formula  space group  theory  result
Ga4Sb3P  P-43m  DFT-PBE  unit cell volume 220.4 Å³; number of formula units Z 1
rhombohedral cesium germanium chloride  R3m  rVV10  unit cell volume (hexagonal axes, 15 atoms) 456.3 Å³; volume per atom 30.42 Å³
Hg2MgZn3SSe5  Cm  DFT-PBEsol  unit cell volume (Z = 2) 588.1 Å³; volume per atom 24.50 Å³
PtCuAl  P3m1  DFT-PBEsol  unit cell volume 41.50 Å³; number of formula units Z 1; volume per atom 13.83 Å³
Sc4GaC2Sb  P-6m2  PET-OMat-S (machine-learned potential)  unit cell volume 142.3 Å³; number of formula units Z 1; volume per atom 17.79 Å³
Mg3ZnCd2Te6  P31m  DFT-PBEsol  unit cell volume 392.3 Å³; number of atoms in the cell 12; volume per atom 32.69 Å³
fluorite-type copper dialuminide  -  DFT-PBEsol  unit cell volume 187.8 Å³; number of formula units Z 4
La6Al2O  Fm-3m  DFT-HSE06  unit cell volume 1051 Å³; number of atoms in the cell 36; volume per atom 29.20 Å³
SnZnTe2  R-3m  MACE-MPA-0 (machine-learned potential)  unit cell volume (hexagonal axes) 336.1 Å³; number of atoms in the cell 12
Na2SrThCl8  P2/m  r²SCAN+rVV10  unit cell volume 351.8 Å³; number of atoms in the cell 12
18R-SnSe2  R-3m  rev-vdW-DF2  unit cell volume (hexagonal axes) 707.4 Å³; number of formula units Z 9
La3Cu2  C2/m  DFT-r2SCAN  unit cell volume (Z = 4) 553.2 Å³; volume per atom 27.66 Å³